With r²SCAN+rVV10, we obtain for TeF6 (Pnma) an energy above the hull (EAH) of 0.0 meV/atom, an E_coh of 3.34 eV/atom, a density of 4.17 g cm⁻³ and an E_form (SOC) of -2.213 eV/atom. When TeF6 (phase not stated) is measured, the density is 4.006 g/cm³ (82 K, solidified gas).